DFT results

Calculations on Mg on Cu's site in Cu2ZnSnS4 (I-42m) (in the growth that favours it most) with r2SCAN with HSE06 band edges yield a formation energy ΔE_f with the Fermi level at the center of the bandgap of 0.52 eV.
Calculations on Cd₃ZnSe₄ (R3m) with DFT (r2SCAN) yield a min. optical phonon freq. at Γ (imag. as negative) of 28.17 1/cm.
With r2SCAN+rVV10 shifted to the HSE06 gap, we obtain for NaTc₁₂Br₂₅ (P-1) a refractive index at 589 nm at 48° to the c axis of 2.89, a real part of the refractive index at 589 nm with the electric field 53° off the b axis of 3.02 and a real part of the refractive index at 589 nm with the electric field 32° off the a axis of 3.19.
Calculations on Ga₂CrMoO₆ (C2/c) with r2SCAN+U and HSE06 yield an ε_∞ of 4.20, an ε_0 − ε_∞ of 4.88, an index of refraction of 2.05, a birefringence of 0.135, a below-gap reflectance of 0.118 and an electronic polarizability of 13.9 Å³ per formula unit.
Calculations on Mn₈Ga (I4/mmm) with GAM (remark: doubtful: a missing or small moment may come from starting with too little spin, or none) yield a formation energy from the elements of 0.46 eV atom⁻¹.
Calculations on electron carriers in SrBiCuSe₃ (P2₁/m) with HSE06+SOC yield a thermoelectric power (TEP) at 900 K with doping of 1e+18 per cubic centimetre of -435 μV/K, a thermoelectric power (TEP) at 900 K with doping of 1e+19 per cubic centimetre of -378 μV/K, a thermoelectric power (TEP) at 900 K with doping of 1e+20 per cubic centimetre of -187 μV/K and a thermoelectric power (TEP) at 900 K with doping of 1e+21 per cubic centimetre of -48 μV/K.
With r2SCAN+rVV10 and r2SCAN, we obtain for Sb₂TeSe₂ (R3m) (remark: signs depend on the cell's orientation) a piezoelectric matrix element e15 (stress-charge form) of -0.31 C m⁻², a piezoelectric matrix element e22 (stress-charge form) of 1.28 C m⁻², a piezoelectric matrix element e31 (stress-charge form) of -0.14 C m⁻² and a piezoelectric matrix element e33 (stress-charge form) of -0.56 C m⁻².
Calculations on the (001) surface of Ca4IrCu (C2/c) (8.0 Å film) with optB88-vdW yield a mean density of states in a window of roughly ±0.2 eV centred on E_F of 0.735 states/eV per atom.
Calculations on SrPbU2O8 (R-3m) with DFT (r2SCAN) yield a principal EFG component V_zz at the Sr site of -2.31 ×10²¹ V/m², a η_Q(Sr) of 0.00, an unsigned quadrupole coupling constant (QCC) of Sr of 17.0 MHz, a highest Sr NQR frequency of 2.84 MHz, a principal EFG component V_zz at the Pb site of 0.167 ×10²¹ V/m² and a η_Q(Pb) of 0.00.
With r2SCAN+U, we obtain for manganese chromate (MnCrO₄) (C2/m) a mean Bader atomic volume of manganese of 9.6 Å^3, a mean Bader atomic volume of chromium of 7.2 Å^3 and a mean Bader atomic volume of oxygen of 15.2 Å^3.
Calculations on LaPt₂Al (Pnma) with DFT (r2SCAN) yield a volume of 20.8 A^3/atom.
Calculations on Y₂MgS₄ (Cmc2₁) with DFT (r2SCAN) yield a stiffness coefficient c11 of 161 GPa, a stiffness coefficient c12 of 40.6 GPa, a stiffness coefficient c13 of 40.5 GPa, a stiffness coefficient c22 of 117 GPa, a stiffness coefficient c23 of 55.6 GPa and a stiffness coefficient c33 of 127 GPa.